DFT results

YTa3O9 (P21) / an optimally tuned hybrid (PBE-based) / tuned SR EXX fraction 23.1 % / second central moment of the Wannier function used in the tuning procedure 1.16 Å²